orthopyroxene-type manganese metagermanate | DFT (r2SCAN) | local spin moment on Mn 4.15 μ_B; vs experimental value: ordered moment 4.37 μB (orthorhombic, for Mn, 1.1 K, Mn I site)
braunite Mn7SiO12 | r2SCAN+rVV10 | local spin moment on Mn 4.09 μ_B